[HSE06 hybrid DFT] CaCu₂AlS₄ in I4̄2m, No. 121, on the lattice of CaAg2AlS4: calculated bandgap = 0.0 eV
[r2SCAN+U+rVV10] KSrMoCl₆ in P3̄1c, No. 163: μ_0M_s = 0.13 T